crystal & space group & theory & remark & result \\
\hline
Cu$_2$HgIn$_2$S$_5$ & Cm & r²SCAN+SOC & The undoped crystal's own electrons and holes change the coefficient by 10 μV/K or more up to 10¹⁹ per cm³ at 300 K, up to 10²⁰ at 600 K and up to 10²⁰ at 900 K, and the second set's often at heavier doping and lower temperature too. Those values, of which some even have their sign reversed, hang on the gap, and on giving electrons and holes the same relaxation time. r2SCAN can close a real gap & relaxation-time-normalized electrical conductivity of the undoped crystal at 300 K 0.78 ×10¹⁸ per Ω m s; relaxation-time-normalized electrical conductivity of the undoped crystal at 600 K 2.0 ×10¹⁸ per Ω m s; relaxation-time-normalized electrical conductivity of the undoped crystal at 900 K 3.5 ×10¹⁸ per Ω m s \\
CuSi$_2$P$_3$ & Cc & HSE06+SOC & - & intrinsic σ/τ along the most conductive axis at 600 K 0.0015 ×10¹⁸ per Ω m s; intrinsic σ/τ along the most conductive axis at 900 K 0.063 ×10¹⁸ per Ω m s; undoped σ/τ along the second-best conducting axis at 600 K 0.00036 ×10¹⁸ per Ω m s; undoped σ/τ along the second-best conducting axis at 900 K 0.019 ×10¹⁸ per Ω m s; undoped electrical conductivity normalised by relaxation time τ (third principal axis, 600 K) 0.00036 ×10¹⁸ per Ω m s; undoped electrical conductivity normalised by relaxation time τ (third principal axis, 900 K) 0.016 ×10¹⁸ per Ω m s \\
AgIn$_3$As$_2$S$_2$ & P$\bar{4}$m2 & r²SCAN+SOC & The undoped crystal's own electrons and holes change the coefficient by 10 μV/K or more up to 10¹⁸ per cm³ at 300 K, up to 10¹⁹ at 600 K and up to 10²⁰ at 900 K, and the second set's often at heavier doping and lower temperature too. Those values, of which some even have their sign reversed, hang on the gap, and on giving electrons and holes the same relaxation time. r2SCAN usually makes a gap too narrow & relaxation-time-normalized electrical conductivity of the undoped crystal parallel to the a axis at 300 K 0.031 ×10¹⁸ per Ω m s; relaxation-time-normalized electrical conductivity of the undoped crystal parallel to the a axis at 600 K 0.52 ×10¹⁸ per Ω m s; relaxation-time-normalized electrical conductivity of the undoped crystal parallel to the a axis at 900 K 1.6 ×10¹⁸ per Ω m s; undoped electrical conductivity over relaxation time along the c axis at 300 K 0.021 ×10¹⁸ per Ω m s; undoped electrical conductivity over relaxation time along the c axis at 600 K 0.37 ×10¹⁸ per Ω m s; undoped electrical conductivity over relaxation time along the c axis at 900 K 1.1 ×10¹⁸ per Ω m s \\
SnTeSe$_4$ & P2/m & r²SCAN+SOC & The undoped crystal's own electrons and holes change the coefficient by 10 μV/K or more up to 10²⁰ per cm³ at 300 K, up to 10²⁰ at 600 K and up to 10²¹ at 900 K, and the second set's often at heavier doping and lower temperature too. Those values hang on the overlap, and on giving electrons and holes the same relaxation time. r2SCAN can close a real gap. HSE06 gives these bands a gap of 0.22 eV & relaxation-time-normalized electrical conductivity of the undoped crystal at 300 K 2.8 ×10¹⁸ per Ω m s; relaxation-time-normalized electrical conductivity of the undoped crystal at 600 K 6.1 ×10¹⁸ per Ω m s; relaxation-time-normalized electrical conductivity of the undoped crystal at 900 K 10 ×10¹⁸ per Ω m s \\
ordered BaTe$_{0.2}$S$_{0.8}$ & C2/m & r²SCAN+SOC & - & relaxation-time-normalized electrical conductivity of the undoped crystal at 900 K 5.5e-05 ×10¹⁸ per Ω m s \\
Mg$_3$Sb$_2$ & P$\bar{3}$m1 & r²SCAN+SOC & The undoped crystal's own electrons and holes change the coefficient by 10 μV/K or more up to 10¹⁸ per cm³ at 600 K and up to 10¹⁹ at 900 K, and the second set's often at heavier doping and lower temperature too. Those values, of which some even have their sign reversed, hang on the gap, and on giving electrons and holes the same relaxation time. r2SCAN usually makes a gap too narrow. HSE06 gives these bands a gap of 0.48 eV & relaxation-time-normalized electrical conductivity of the undoped crystal parallel to the a axis at 300 K 0.00015 ×10¹⁸ per Ω m s; relaxation-time-normalized electrical conductivity of the undoped crystal parallel to the a axis at 600 K 0.052 ×10¹⁸ per Ω m s; relaxation-time-normalized electrical conductivity of the undoped crystal parallel to the a axis at 900 K 0.49 ×10¹⁸ per Ω m s; undoped electrical conductivity over relaxation time along the c axis at 300 K 0.00041 ×10¹⁸ per Ω m s; undoped electrical conductivity over relaxation time along the c axis at 600 K 0.11 ×10¹⁸ per Ω m s; undoped electrical conductivity over relaxation time along the c axis at 900 K 0.88 ×10¹⁸ per Ω m s \\
CuPSe4 & C2/c & r²SCAN+SOC & The undoped crystal's own electrons and holes change the coefficient by 10 μV/K or more up to 10¹⁸ per cm³ at 600 K and up to 10²⁰ at 900 K, and the second set's often at heavier doping and lower temperature too. Those values, of which some even have their sign reversed, hang on the gap, and on giving electrons and holes the same relaxation time. r2SCAN usually makes a gap too narrow. HSE06 gives these bands a gap of 1.24 eV & intrinsic σ/τ along the most conductive axis at 600 K 0.020 ×10¹⁸ per Ω m s; intrinsic σ/τ along the most conductive axis at 900 K 0.36 ×10¹⁸ per Ω m s; undoped σ/τ along the second-best conducting axis at 600 K 0.013 ×10¹⁸ per Ω m s; undoped σ/τ along the second-best conducting axis at 900 K 0.20 ×10¹⁸ per Ω m s; undoped electrical conductivity normalised by relaxation time τ (third principal axis, 600 K) 0.0089 ×10¹⁸ per Ω m s; undoped electrical conductivity normalised by relaxation time τ (third principal axis, 900 K) 0.14 ×10¹⁸ per Ω m s \\
YAgSn & P6$_3$mc & r²SCAN+SOC & The undoped crystal's own electrons and holes change the coefficient by 10 μV/K or more up to 10²⁰ per cm³ at 300 K, up to 10²⁰ at 600 K and up to 10²¹ at 900 K, and the second set's often at heavier doping and lower temperature too. Those values, of which some even have their sign reversed, hang on the overlap, and on giving electrons and holes the same relaxation time. r2SCAN can close a real gap. HSE06 gives these bands no gap & relaxation-time-normalized electrical conductivity of the undoped crystal parallel to the a axis at 300 K 82 ×10¹⁸ per Ω m s; relaxation-time-normalized electrical conductivity of the undoped crystal parallel to the a axis at 600 K 82 ×10¹⁸ per Ω m s; relaxation-time-normalized electrical conductivity of the undoped crystal parallel to the a axis at 900 K 82 ×10¹⁸ per Ω m s; undoped electrical conductivity over relaxation time along the c axis at 300 K 31 ×10¹⁸ per Ω m s; undoped electrical conductivity over relaxation time along the c axis at 600 K 32 ×10¹⁸ per Ω m s; undoped electrical conductivity over relaxation time along the c axis at 900 K 35 ×10¹⁸ per Ω m s \\
SrP3 & C2/m & r²SCAN+SOC & The undoped crystal's own electrons and holes change the coefficient by 10 μV/K or more up to 10¹⁸ per cm³ at 600 K and up to 10¹⁹ at 900 K, and the second set's often at heavier doping and lower temperature too. Those values, of which some even have their sign reversed, hang on the gap, and on giving electrons and holes the same relaxation time. r2SCAN usually makes a gap too narrow. HSE06 gives these bands a gap of 0.96 eV & intrinsic σ/τ along the most conductive axis at 300 K 8.8e-05 ×10¹⁸ per Ω m s; intrinsic σ/τ along the most conductive axis at 600 K 0.067 ×10¹⁸ per Ω m s; intrinsic σ/τ along the most conductive axis at 900 K 0.76 ×10¹⁸ per Ω m s; undoped σ/τ along the second-best conducting axis at 300 K 2.4e-05 ×10¹⁸ per Ω m s; undoped σ/τ along the second-best conducting axis at 600 K 0.016 ×10¹⁸ per Ω m s; undoped σ/τ along the second-best conducting axis at 900 K 0.18 ×10¹⁸ per Ω m s \\
ordered Cd$_{0.2}$Zn$_{0.8}$Te$_{0.8}$Se$_{0.2}$ & Imm2 & HSE06+SOC & - & relaxation-time-normalized electrical conductivity of the undoped crystal at 900 K 5.4e-05 ×10¹⁸ per Ω m s \\
Ag2PdF6 & P42/mnm & r²SCAN+SOC & The undoped crystal's own electrons and holes change the coefficient by 10 μV/K or more up to 10¹⁸ per cm³ at 600 K and up to 10²⁰ at 900 K, and the second set's often at heavier doping and lower temperature too. Those values, of which some even have their sign reversed, hang on the gap, and on giving electrons and holes the same relaxation time. r2SCAN usually makes a gap too narrow; The holes are so heavy that they may hop rather than move in bands, which the calculation assumes & relaxation-time-normalized electrical conductivity of the undoped crystal at 600 K 0.0020 ×10¹⁸ per Ω m s; relaxation-time-normalized electrical conductivity of the undoped crystal at 900 K 0.068 ×10¹⁸ per Ω m s \\
Hf$_2$TiNi$_2$Pd$_2$As$_4$ & Pm & r²SCAN+SOC & The undoped crystal's own electrons and holes change the coefficient by 10 μV/K or more up to 10²⁰ per cm³ at 300 K, up to 10²¹ at 600 K and up to 10²¹ at 900 K, and the second set's often at heavier doping and lower temperature too. Those values, of which some even have their sign reversed, hang on the overlap, and on giving electrons and holes the same relaxation time. r2SCAN can close a real gap. HSE06 gives these bands no gap & intrinsic σ/τ along the most conductive axis at 300 K 20 ×10¹⁸ per Ω m s; intrinsic σ/τ along the most conductive axis at 600 K 25 ×10¹⁸ per Ω m s; intrinsic σ/τ along the most conductive axis at 900 K 32 ×10¹⁸ per Ω m s; undoped σ/τ along the second-best conducting axis at 300 K 10 ×10¹⁸ per Ω m s; undoped σ/τ along the second-best conducting axis at 600 K 14 ×10¹⁸ per Ω m s; undoped σ/τ along the second-best conducting axis at 900 K 17 ×10¹⁸ per Ω m s \\
hexagonal Rb$_3$Bi & - & r²SCAN+SOC & The undoped crystal's own electrons and holes change the coefficient by 10 μV/K or more up to 10²⁰ per cm³ at 300 K, up to 10²¹ at 600 K and up to 10²¹ at 900 K, and the second set's often at heavier doping and lower temperature too. Those values, of which some even have their sign reversed, hang on the overlap, and on giving electrons and holes the same relaxation time. r2SCAN can close a real gap. HSE06 gives these bands no gap & relaxation-time-normalized electrical conductivity of the undoped crystal parallel to the a axis at 300 K 1.4 ×10¹⁸ per Ω m s; relaxation-time-normalized electrical conductivity of the undoped crystal parallel to the a axis at 600 K 3.5 ×10¹⁸ per Ω m s; relaxation-time-normalized electrical conductivity of the undoped crystal parallel to the a axis at 900 K 6.1 ×10¹⁸ per Ω m s; undoped electrical conductivity over relaxation time along the c axis at 600 K 5.0 ×10¹⁸ per Ω m s; undoped electrical conductivity over relaxation time along the c axis at 900 K 8.0 ×10¹⁸ per Ω m s \\
Y$_2$ZnSe$_4$ spinel & - & r²SCAN+SOC & The undoped crystal's own electrons and holes change the coefficient by 10 μV/K or more up to 10¹⁸ per cm³ at 600 K and up to 10¹⁹ at 900 K, and the second set's often at heavier doping and lower temperature too. Those values, of which some even have their sign reversed, hang on the gap, and on giving electrons and holes the same relaxation time. r2SCAN usually makes a gap too narrow. HSE06 gives these bands a gap of 0.91 eV & relaxation-time-normalized electrical conductivity of the undoped crystal at 300 K 7.4e-05 ×10¹⁸ per Ω m s; relaxation-time-normalized electrical conductivity of the undoped crystal at 600 K 0.028 ×10¹⁸ per Ω m s; relaxation-time-normalized electrical conductivity of the undoped crystal at 900 K 0.25 ×10¹⁸ per Ω m s \\
SnSe$_3$ & P2$_1$/m & HSE06+SOC & - & intrinsic σ/τ along the most conductive axis at 300 K 57 ×10¹⁸ per Ω m s; intrinsic σ/τ along the most conductive axis at 600 K 62 ×10¹⁸ per Ω m s; intrinsic σ/τ along the most conductive axis at 900 K 69 ×10¹⁸ per Ω m s; undoped σ/τ along the second-best conducting axis at 300 K 45 ×10¹⁸ per Ω m s; undoped σ/τ along the second-best conducting axis at 600 K 52 ×10¹⁸ per Ω m s; undoped σ/τ along the second-best conducting axis at 900 K 61 ×10¹⁸ per Ω m s \\
ThB$_6$ & Pm$\bar{3}$m & r²SCAN+SOC & The undoped crystal's own electrons and holes change the coefficient by 10 μV/K or more up to 10²¹ per cm³ at 300 K, up to 10²¹ at 600 K and up to 10²¹ at 900 K, and the second set's often at heavier doping and lower temperature too. Those values, of which some even have their sign reversed, hang on the overlap, and on giving electrons and holes the same relaxation time. r2SCAN can close a real gap & relaxation-time-normalized electrical conductivity of the undoped crystal at 300 K 850 ×10¹⁸ per Ω m s; relaxation-time-normalized electrical conductivity of the undoped crystal at 600 K 850 ×10¹⁸ per Ω m s; relaxation-time-normalized electrical conductivity of the undoped crystal at 900 K 840 ×10¹⁸ per Ω m s \\
La$_3$WN$_5$ & I4/mcm & HSE06+SOC & - & relaxation-time-normalized electrical conductivity of the undoped crystal at 900 K 0.0012 ×10¹⁸ per Ω m s \\
Ta2PdSe6 & C2/m & r²SCAN+SOC & The undoped crystal's own electrons and holes change the coefficient by 10 μV/K or more up to 10²⁰ per cm³ at 300 K, up to 10²⁰ at 600 K and up to 10²¹ at 900 K, and the second set's often at heavier doping and lower temperature too. Those values, of which some even have their sign reversed, hang on the overlap, and on giving electrons and holes the same relaxation time. r2SCAN can close a real gap & undoped electrical conductivity normalised by relaxation time τ (third principal axis, 300 K) 1.5 ×10¹⁸ per Ω m s; undoped electrical conductivity normalised by relaxation time τ (third principal axis, 600 K) 1.6 ×10¹⁸ per Ω m s; undoped electrical conductivity normalised by relaxation time τ (third principal axis, 900 K) 1.8 ×10¹⁸ per Ω m s \\
HfGeTe$_4$ & Cmc2$_1$ & HSE06+SOC & - & relaxation-time-normalized electrical conductivity of the undoped crystal at 300 K 5.5e-06 ×10¹⁸ per Ω m s; relaxation-time-normalized electrical conductivity of the undoped crystal at 600 K 0.0079 ×10¹⁸ per Ω m s; relaxation-time-normalized electrical conductivity of the undoped crystal at 900 K 0.11 ×10¹⁸ per Ω m s \\
Sr$_3$GeN$_3$ & R$\bar{3}$ & r²SCAN+SOC & The undoped crystal's own electrons and holes change the coefficient by 10 μV/K or more up to 10¹⁹ per cm³ at 600 K and up to 10²⁰ at 900 K, and the second set's often at heavier doping and lower temperature too. Those values, of which some even have their sign reversed, hang on the gap, and on giving electrons and holes the same relaxation time. r2SCAN usually makes a gap too narrow. HSE06 gives these bands a gap of 0.79 eV & relaxation-time-normalized electrical conductivity of the undoped crystal at 300 K 0.00070 ×10¹⁸ per Ω m s; relaxation-time-normalized electrical conductivity of the undoped crystal at 600 K 0.12 ×10¹⁸ per Ω m s; relaxation-time-normalized electrical conductivity of the undoped crystal at 900 K 0.77 ×10¹⁸ per Ω m s \\
Sr$_2$Pb & Pnma & r²SCAN+SOC & The undoped crystal's own electrons and holes change the coefficient by 10 μV/K or more up to 10¹⁹ per cm³ at 600 K and up to 10²⁰ at 900 K, and the second set's often at heavier doping and lower temperature too. Those values, of which some even have their sign reversed, hang on the gap, and on giving electrons and holes the same relaxation time. r2SCAN usually makes a gap too narrow. HSE06 gives these bands a gap of 0.12 eV & relaxation-time-normalized electrical conductivity of the undoped crystal at 600 K 0.22 ×10¹⁸ per Ω m s; relaxation-time-normalized electrical conductivity of the undoped crystal at 900 K 1.1 ×10¹⁸ per Ω m s \\
CdGa$_4$Sb$_4$Se & R3m & r²SCAN+SOC & The undoped crystal's own electrons and holes change the coefficient by 10 μV/K or more up to 10¹⁸ per cm³ at 600 K and up to 10¹⁹ at 900 K, and the second set's often at heavier doping and lower temperature too. Those values, of which some even have their sign reversed, hang on the gap, and on giving electrons and holes the same relaxation time. r2SCAN usually makes a gap too narrow. HSE06 gives these bands a gap of 0.60 eV & relaxation-time-normalized electrical conductivity of the undoped crystal parallel to the a axis at 300 K 0.0040 ×10¹⁸ per Ω m s; relaxation-time-normalized electrical conductivity of the undoped crystal parallel to the a axis at 600 K 0.13 ×10¹⁸ per Ω m s; relaxation-time-normalized electrical conductivity of the undoped crystal parallel to the a axis at 900 K 0.58 ×10¹⁸ per Ω m s; undoped electrical conductivity over relaxation time along the c axis at 300 K 0.0025 ×10¹⁸ per Ω m s; undoped electrical conductivity over relaxation time along the c axis at 600 K 0.074 ×10¹⁸ per Ω m s; undoped electrical conductivity over relaxation time along the c axis at 900 K 0.26 ×10¹⁸ per Ω m s \\
CaY$_2$Te$_4$ & P2/m & r²SCAN+SOC & The undoped crystal's own electrons and holes change the coefficient by 10 μV/K or more up to 10¹⁹ per cm³ at 900 K, and the second set's often at heavier doping and lower temperature too. Those values hang on the gap, and on giving electrons and holes the same relaxation time. r2SCAN usually makes a gap too narrow. HSE06 gives these bands a gap of 0.90 eV & intrinsic σ/τ along the most conductive axis at 300 K 9.2e-06 ×10¹⁸ per Ω m s; intrinsic σ/τ along the most conductive axis at 600 K 0.012 ×10¹⁸ per Ω m s; intrinsic σ/τ along the most conductive axis at 900 K 0.18 ×10¹⁸ per Ω m s; undoped σ/τ along the second-best conducting axis at 300 K 7.6e-06 ×10¹⁸ per Ω m s; undoped σ/τ along the second-best conducting axis at 600 K 0.0097 ×10¹⁸ per Ω m s; undoped σ/τ along the second-best conducting axis at 900 K 0.14 ×10¹⁸ per Ω m s \\
HgSbAs & R3m & r²SCAN+SOC & The undoped crystal's own electrons and holes change the coefficient by 10 μV/K or more up to 10²¹ per cm³ at 300 K, up to 10²¹ at 600 K and up to 10²¹ at 900 K, and the second set's often at heavier doping and lower temperature too. Those values, of which some even have their sign reversed, hang on the overlap, and on giving electrons and holes the same relaxation time. r2SCAN can close a real gap. HSE06 gives these bands no gap & relaxation-time-normalized electrical conductivity of the undoped crystal at 300 K 130 ×10¹⁸ per Ω m s; relaxation-time-normalized electrical conductivity of the undoped crystal at 600 K 130 ×10¹⁸ per Ω m s; relaxation-time-normalized electrical conductivity of the undoped crystal at 900 K 140 ×10¹⁸ per Ω m s \\